ThNi (Pnma); PBE; volume of the conventional unit cell (Z = 8): 346.1 Å³; volume per atom: 21.63 Å³
CsCl-type HfNi; r²SCAN; conventional cell volume: 31.38 Å³; number of formula units Z: 1